Calculated properties

Crystal	Symmetry	Case	Functional	Remark	Result
SeP2O6F2	P-3	-	DFT (LDA)	-	V/N 12.1 Å³ per atom
Sc4C3	I-43d	-	DFT (r2SCAN)	-	average linear thermal expansivity at room temperature 8.9 10⁻⁶/K; mean coefficient of linear thermal expansion from 300 to 1000 K 10.0 10⁻⁶/K; mean linear CTE at room temperature (full QHA) 9.3 10⁻⁶/K; average Gruneisen parameter at room temperature 1.26; thermal pressure coefficient γ_V at room temperature 3.1 MPa/K; relative volume increase due to zero-point motion 0.65 % of volume
GeSiC	I-4m2	under biaxial strain of +3% in the (001) plane	vdW-DF-C09	-	electronic density of states near the Fermi level (within about 0.2 eV) 0.067 states/eV per atom
AgCr(PO4)2	P-1	at 300 K	r2SCAN+U	-	cubic-to-harmonic force ratio in percent at classical thermal displacements 15; percentage of the inverse lifetime of heat-carrying phonons due to four-phonon collisions 10; Wigner coherence term as a percentage of total κ_L 5
La2Ag3Al	Cm	-	DFT (r2SCAN)	-	principal EFG component V_zz at the Al site 1.27 ×10²¹ V/m²; η of the EFG at Al 0.01; Al quadrupolar coupling constant C_Q (absolute value) 4.48 MHz; highest Al NQR frequency 1.35 MHz
D024 TiPd3	P63/mmc	(0001) surface	DFT (r2SCAN)	-	surface energy per unit area 1.72 J m⁻²
Cs3AsCl6	P21/c	-	r2SCAN+SOC	-	spin splitting ΔE_VB 0.00 meV; linear spin-splitting coefficient for holes 0.00 eV Å; SOC-induced conduction-band spin splitting 0.00 meV; conduction-band spin-splitting coefficient α 0.00 eV Å
LaSc2Ir2	I4/mmm	-	DFT (r2SCAN)	-	σ_abs/V for a small spherical nanoparticle in water at λ = 400–700 nm 13 μm²/μm³; σ_abs/V for a small spherical nanoparticle in water at λ = 700–1350 nm 6.3 μm²/μm³
AgMoCl4	C2/c	-	r2SCAN+U+rVV10 shifted to the HSE06 gap	-	long-wavelength index of refraction 2.00; optical permittivity ε_opt 4.02; n(589 nm) 2.07; Δn(λ → ∞) 0.089; 589 nm birefringence 0.112; ν_d 19
LiTiRuP	F-43m	-	optPBE-vdW	-	lowest zone-center optical phonon frequency (negative if imaginary) 238.8 cm⁻¹
InHS	C2/m	-	r2SCAN+SOC	-	spin splitting ΔE_VB 0.00 meV; linear spin-splitting coefficient for holes 0.00 eV Å; SOC-induced conduction-band spin splitting 0.00 meV; conduction-band spin-splitting coefficient α 0.00 eV Å
cesium uranate (Cs2UO4)	Cmmm	-	hybrid DFT (HSE06)	-	computed minimum direct band gap 4.017 eV
tantalum phosphide (TaP)	Cmcm	-	v2-sregTM	-	electronic density of states near the Fermi level (within about 0.2 eV) 0.411 states/eV per atom; avg. Fermi velocity v_F 5.319 10⁵ m/s
Ac2SeS2	P-3m1	-	hybrid DFT (HSE06)	-	computed band gap 3.24 eV
NaTa3O8	Ibam	Mn on Ta's site, site 8j at 0.24 0.26 0	r2SCAN with HSE06 band edges	-	no-phonon line energy for hole trapping by the defect in charge state -2 2.54 eV; Franck–Condon shift for hole capture at charge -2 0.96 eV; ⟨ħω⟩ (h⁺ capture, initial q = -2) 61 meV; lower-bound estimate of the Huang–Rhys parameter S for hole trapping in charge state -2 15.7; classical barrier for nonradiative hole capture in charge state -2 0.65 eV; free-to-bound emission peak (radiative hole capture, initial q = -2) 1.58 eV
ErSCl	Pmmn	-	r2SCAN+rVV10	-	hole mass along the b-axis 0.27 mₑ; hole mass along the a-axis 1.1 mₑ
Mg5InSn6	Immm	-	DFT (r2SCAN)	-	spectral reflectance R(λ) at 450 nm 77 %; spectral reflectance R(λ) at 550 nm 77 %; spectral reflectance R(λ) at 633 nm 81 %; spectral reflectance R(λ) at 650 nm 81 %
Sc8PtZn2	C2/m	-	DFT (r2SCAN)	-	total DOS at the Fermi energy calculated with SOC 0.85 per eV per atom; spin-orbit-corrected cohesive energy E_coh 4.04 eV per atom
baddeleyite-type hafnia	-	Zr-on-Hf substitution paired with an O vacancy	hybrid DFT (HSE06)	-	(−2/−1) level relative to the valence band maximum 5.58 eV; (−2/−1) level's depth below the conduction band minimum 0.11 eV
Sr2RuAlO6	Fm-3m	under biaxial strain of +1% in the (001) plane	DFT (PBEsol)	not the ground state	net magnetic moment μ 0.25 Bohr magnetons per atom
Sc2Pd2Bi	P4/mbm	-	DFT (r2SCAN)	-	imaginary part of the interband dielectric function at 0.5 eV 31; imaginary part of the interband dielectric function at 0.75 eV 32; imaginary part of the interband dielectric function at 1 eV 37; imaginary part of the interband dielectric function at 1.25 eV 29; imaginary part of the interband dielectric function at 1.5 eV 25; imaginary part of the interband dielectric function at 2 eV 23
C15H12AgN3O3S	P-1	-	r2SCAN+rVV10	-	Bader partial charge averaged over Ag sites 0.65 e; Bader partial charge averaged over C sites 0.10 e; Bader partial charge averaged over O sites -0.58 e; Bader partial charge averaged over N sites -0.58 e; Bader partial charge averaged over H sites 0.09 e; Bader partial charge averaged over S sites 0.17 e
ZnAl2SnN4	I-4	-	DFT (PBEsol)	-	lowest zone-center optical phonon frequency (negative if imaginary) 167.1 cm⁻¹; average ε_∞ 5.806; n_avg (long-wavelength limit, mean over directions) 2.410
Si3As2Se3	C2	-	r2SCAN+rVV10	-	enthalpy of formation -0.30 eV per atom
NiPtF6	R-3	-	DFT (PBEsol)	-	lowest zone-center optical phonon frequency (negative if imaginary) 150.2 cm⁻¹
Se2S	P1	holes	HSE06+SOC	-	600 K Seebeck coefficient when doped to 1e+18 carriers per cubic centimeter 720 uV/K; 600 K Seebeck coefficient when doped to 1e+19 carriers per cubic centimeter 522 uV/K; 600 K Seebeck coefficient when doped to 1e+20 carriers per cubic centimeter 326 uV/K; 600 K Seebeck coefficient when doped to 1e+21 carriers per cubic centimeter 147 uV/K
cubic perovskite cesium calcium fluoride	-	native Ca interstitial, at the chemical potential limit most favorable to the defect	r2SCAN with HSE06 band edges	-	charge-state +2 formation energy (E_F at the VB maximum) -10.07 eV; charge-state +1 formation energy (E_F at the VB maximum) -2.36 eV
CuGa3As2Te2	P-4m2	-	HSE06+SOC	-	intrinsic σ/τ along the a axis at 600 K 0.0013 ×10¹⁸ per Ω m s; intrinsic σ/τ along the a axis at 900 K 0.041 ×10¹⁸ per Ω m s; σ_c/τ (undoped, 600 K) 0.0010 ×10¹⁸ per Ω m s; σ_c/τ (undoped, 900 K) 0.030 ×10¹⁸ per Ω m s
D022 VNi3	-	Ni and V on each other's sites, charge: 0	DFT (r2SCAN)	-	formation energy of a close antisite pair 1.47 eV
BaBeUS4	P21/m	-	DFT (r2SCAN)	-	energy above the hull (EAH) 33 meV atom⁻¹; energy of cohesion 5.14 eV per atom; D_calc 5.29 g/cm3; formation energy per atom including spin-orbit coupling -1.827 eV per atom
PdAgZn6	P-6m2	-	DFT (r2SCAN)	-	bulk elastic modulus 116 GPa
amorphous HfO2-ZrO2-La2O3 (molar ratio 54.5:40.8:4.7)	-	-	r2SCAN+rVV10	a learned potential made the glass; this method failed its lab check; its conductivities tend to be low	600 K thermal conductivity by the Allen-Feldman (AF) method 1.00 W/m·K